Task: estimate the LAK result for B19 VPt (Pmma) (under uniaxial strain of +4.5% in the [001] direction, other dimensions fixed).
Answer: density of states within about 0.2 eV of the Fermi energy 1.092 states/eV per atom, ⟨v_F⟩ 3.034 10⁵ m/s, strain energy per atom 30.55 meV per atom and applied uniaxial stress (σ > 0 for tension) 14.09 GPa

Task: estimate the r²SCAN+rVV10 result for monoclinic La6As3PS2 (C2/m).
Answer: spectral width of the hyperbolic regime 0.00 eV and mean interband ε″ (800–2500 nm) 0.59

Q: What does HSE06+SOC give for tetragonal SrCa2SbN (P4/mmm)?
A: The relaxation-time-normalized electrical conductivity of the undoped crystal at 600 K is 0.00093 ×10¹⁸ per Ω m s and the relaxation-time-normalized electrical conductivity of the undoped crystal at 900 K is 0.028 ×10¹⁸ per Ω m s.

Q: What does DFT (r2SCAN) give for tetragonal Pt5SnSi (P4/mmm)?
A: The Pt-5d N(E_F) per eV per Pt atom is 0.14, the Sn-5s N(E_F) per eV per Sn atom is 0.034, the Sn-5p N(E_F) per eV per Sn atom is 0.13 and the Si-3p N(E_F) per eV per Si atom is 0.036.